{"formula": "1T-ZrSe2", "sg": "P-3m1", "xc": "GFN1-xTB (tight binding)", "remark": "doubtful: it relaxed to a cell whose proportions differ from the given one's by over 8%", "volume [Å³ per atom]": 24.5}
{"formula": "GaMoO₄", "sg": "#109", "xc": "r²SCAN+U", "ab-plane hole mass [m_e]": 4.7, "hole effective mass along the c axis [m_e]": 13}
{"formula": "Cs3Cl2Br", "sg": "P-6m2", "case": "+0.8% uniaxial strain along [0001]", "xc": "GW (G₀W₀@PBE)", "calculated Eg (direct) [eV]": 6.866}
{"formula": "MgYHgIn", "sg": "#44", "xc": "r²SCAN", "mean density of states in a window of roughly ±0.4 eV centred on EF [states/eV per atom]": 0.305}
{"formula": "Cs₂AmCl₄", "sg": "#139", "xc": "r²SCAN+rVV10", "spin splitting between the valence band edges [eV]": 4.55, "CBM offset between the two spin channels [eV]": 0.17}
{"formula": "Ba₂GeSe₂S₂", "sg": "#11", "xc": "r²SCAN+rVV10 shifted to the HSE06 gap", "calculated E_onset − Eg [eV]": 0.09, "direct absorption coefficient at 589 nm [per μm]": 0.00, "ideal solar cell efficiency for a 0.5 μm thick absorber with direct absorption only [%]": 7.8}
{"formula": "C₁₄H₈N₂", "sg": "#14", "xc": "r²SCAN+rVV10", "electron effective mass me* along the c direction [m_e]": 2.5, "electron effective mass along b [m_e]": 3.2, "effective electron mass along a* [m_e]": 5.3}
{"formula": "Na₃CePa₂Se₆", "sg": "#12", "xc": "r²SCAN+rVV10", "net magnetization [Bohr magnetons per atom]": 0.00}
{"formula": "BeS", "sg": "P-3m1", "case": "on the lattice of BeSe", "xc": "SevenNet-l3i5+D3(BJ) (machine-learned potential)", "min. optical phonon freq. at Γ (imag. as negative) [cm^-1]": 158.0}
{"formula": "SrMgCu₂", "sg": "#166", "xc": "r²SCAN", "K0 [GPa]": 43}
{"formula": "SrMgPt₂Sn(100) surface", "sg": "#119", "case": "8.7 Å film", "xc": "TM", "mean density of states in a window of roughly ±0.2 eV centred on EF [states/eV per atom]": 0.505}
{"formula": "C₇H₇CeN₂O₈", "sg": "#2", "xc": "r²SCAN+rVV10", "in-plane effective electron mass m*e,∥ [m_e]": 9.8, "m*_DOS (electrons) [m_e]": 7.2, "effective DOS Nc (T = 300 K) [cm⁻³]": 4.8e+20, "spacing of the two lowest conduction bands in the spin channel of the CBM [eV]": 0.09, "opposite-spin CB edge relative to the overall CB minimum [eV]": 0.01, "hole DOS effective mass [m_e]": 16}
{"formula": "Ce₄RuPt₃", "sg": "#25", "xc": "r²SCAN", "N_5d(EF) of Ce in states/(eV·Ce atom)": 0.81, "N_4f(EF) of Ce in states/(eV·Ce atom)": 2.00, "N_4d(EF) of Ru in states/(eV·Ru atom)": 0.19, "N_5d(EF) of Pt in states/(eV·Pt atom)": 0.13}
{"formula": "Ca₂Au₂BiSb", "sg": "#6", "xc": "r²SCAN+rVV10", "plasma energy [eV]": 0.79, "rms band velocity at the Fermi level [×10⁵ m/s]": 3.81, "ρ·λ [×10⁻¹⁶ Ω m²]": 322, "minimum plasma frequency [eV]": 0.76, "ħω_p (max) [eV]": 0.84, "best-axis ρλ [×10⁻¹⁶ Ω m²]": 285}
{"formula": "Ba₂GeTe₂Se₂", "sg": "#11", "case": "iron atom occupying a germanium lattice site (Fe_Ge)", "xc": "r²SCAN+rVV10 with HSE06 band edges", "emission FWHM at 300 K for electron capture in charge state 0 [eV]": 0.28}
{"formula": "MnGa₂Se₄", "sg": "#121", "xc": "r²SCAN", "square root of the per-axis mean-square displacement (MSD) of Mn at 0 K [angstrom]": 0.051, "square root of the per-axis mean-square displacement (MSD) of Ga at 0 K [angstrom]": 0.045, "square root of the per-axis mean-square displacement (MSD) of Se at 0 K [angstrom]": 0.044}